First-principles data

| Crystal | Symmetry | Case | experiment | Theory | Remark | Result |
|---|---|---|---|---|---|---|
| BeAm₂Si₂O₇ | P-42₁m | - | - | DFT-r2SCAN | - | mean electron effective mass 0.54 m_e |
| Cs₂BaP₂O₇ | P2₁/c | gap: G0W0, wavelength: 589, thickness: 500 | - | G0W0 from r2SCAN | - | theoretical band gap by G0W0 to which the spectrum is moved 7.99 eV |
| Sr2Co(BO3)2 | C2/m | - | - | r2SCAN+U | - | quadrupole coupling size (Co) 100 MHz; highest NQR line (Co) 20.9 MHz; field gradient Vzz (B) 2.65 ×10²¹ V/m²; field gradient's asymmetry (B) 0.04; quadrupole coupling size (B) 2.60 MHz; highest NQR line (B) 1.30 MHz |
| Sr₆InCr(BO₃)₆ | R-3 | - | - | r2SCAN+U | - | rms displacement along one axis at 0 K (Sr) 0.040 Å; rms displacement along one axis at 0 K (In) 0.033 Å; rms displacement along one axis at 0 K (Cr) 0.036 Å; rms displacement along one axis at 0 K (B) 0.052 Å; rms displacement along one axis at 0 K (O) 0.058 Å |
| Mg2CoCr3S8 | R-3m | - | - | DFT-r2SCAN | - | mean Bader charge (Mg) 1.67 e; mean Bader charge (Co) 0.89 e; mean Bader charge (Cr) 1.43 e; mean Bader charge (S) -1.07 e |
| Mg4PdHg2 | R-3m | on the lattice of Mg4PdZn2 | - | DFT-HSE06 | - | bulk modulus 82 GPa |
| Sr₂MgRhO₆ | I4/m | - | - | DFT-r2SCAN | - | bulk over shear modulus 2.61; longitudinal sound speed 6.20 km/s; transverse sound speed 3.12 km/s; mean sound speed 3.50 km/s; Debye temperature 454 K; minimum lattice thermal conductivity 1.3 W/(m K) |
| BaAu₃Al₂ | Cmcm | - | - | DFT-r2SCAN | - | states at Fermi level with spin-orbit coupling 0.43 per eV per atom |
| BeIn2Se4 | I-42m | - | - | r2SCAN+rVV10 | - | rms displacement at 298 K (Be, c) 0.110 Å; rms displacement at 298 K (Be, perpendicular to c) 0.123 Å; rms displacement at 298 K (In, c) 0.115 Å; rms displacement at 298 K (In, perpendicular to c) 0.105 Å; rms displacement at 298 K (Se, c) 0.105 Å; rms displacement at 298 K (Se, perpendicular to c) 0.111 Å |
| Rb₂ZnCrS₄ | Fddd | - | - | r2SCAN+rVV10 | - | field gradient Vzz (S) -5.62 ×10²¹ V/m²; field gradient's asymmetry (S) 0.11; quadrupole coupling size (S) 9.43 MHz; highest NQR line (S) 4.72 MHz |
| low-temperature argyrodite Li₆AsS₅I | - | mobile holes (h⁺) | - | HSE06 with spin–orbit coupling | - | Seebeck coefficient at 300 K (doping 1e+18 per cm³) 576 μV/K; Seebeck coefficient at 300 K (doping 1e+19 per cm³) 380 μV/K; Seebeck coefficient at 300 K (doping 1e+20 per cm³) 201 μV/K |
| PbTaF₇ | P2₁/m | conduction electrons | - | HSE06 with spin–orbit coupling | - | Seebeck coefficient at 900 K (doping 1e+18 per cm³) -743 μV/K; Seebeck coefficient at 900 K (doping 1e+19 per cm³) -544 μV/K; Seebeck coefficient at 900 K (doping 1e+20 per cm³) -347 μV/K; Seebeck coefficient at 900 K (doping 1e+21 per cm³) -155 μV/K |
| Ca₂VO₃(AsO₄) | Cm | conduction electrons | - | r2SCAN with spin–orbit coupling | The electrons are so heavy that they may hop rather than move in bands, which the calculation assumes | highest power factor over relaxation time (300 K) 12 ×10¹⁰ W/(m K² s); highest power factor over relaxation time (600 K) 11 ×10¹⁰ W/(m K² s); highest power factor over relaxation time (900 K) 9.2 ×10¹⁰ W/(m K² s) |
| K₂Na₃SiP₃ | Pnma | - | - | r2SCAN+rVV10 | - | nearest neighbours (Si–P) 2.17 Å; nearest neighbours (Na–P) 2.90 Å; nearest neighbours (K–P) 3.23 Å |
| Ca₂V₃O₈ | C2/m | at 600 K | - | r2SCAN+U | - | lattice thermal conductivity within one 100 nm grain (a) 2.3 W/(m K); lattice thermal conductivity within one 100 nm grain (b) 2.8 W/(m K); lattice thermal conductivity within one 100 nm grain (c) 3.1 W/(m K) |
| YTe2S | Cmcm | - | - | r2SCAN+D4 | - | barrier to sliding 3.63 meV/Å²; barrier to sliding, at the harder gap if there are two 3.63 meV/Å² |
| CaPtSn₄ | P2₁/m | - | - | DFT-r2SCAN | - | reflectance (450 nm) 62 %; reflectance (550 nm) 65 %; reflectance (633 nm) 67 %; reflectance (650 nm) 67 % |
| Li2SnS3 | C2/c | holes | - | r2SCAN with spin–orbit coupling | - | Seebeck coefficient at 300 K (doping 1e+18 per cm³) 695 μV/K; Seebeck coefficient at 300 K (doping 1e+19 per cm³) 497 μV/K; Seebeck coefficient at 300 K (doping 1e+20 per cm³) 301 μV/K; Seebeck coefficient at 300 K (doping 1e+21 per cm³) 118 μV/K |
| NaYMgWO6 | Pc | - | - | DFT-r2SCAN | - | volume 11.4 Å³/atom |
| LiIn | Fd-3m | - | bulk modulus 47 GPa | r2SCAN+rVV10 | - | bulk modulus 41 GPa |
| BaSe (100) on top of KO (010) | - | - | - | r2SCAN+rVV10 | - | work of separation 0.772 J/m²; shortest distance across 2.64 Å; interface dipole 1.47 eV |
| CuZn₂WO₆ | P2₁/c | - | - | r2SCAN+U | - | Neel temperature 15 K; mean field temperature 32 K; Curie Weiss temperature -26 K; magnon bandwidth 18 meV; fastest magnon speed 11 km/s; slowest magnon speed 0.20 km/s |
| NiPd₂Pt | P4/mmm | - | - | DFT-r2SCAN | - | interband ε2 (3 eV) 11; interband ε2 (5 eV) 4.7 |
| LaBi (100) on top of bcc W (110) | - | - | - | r2SCAN+rVV10 | - | work of separation 2.22 J/m²; shortest distance across 2.88 Å; contact potential -1.26 eV |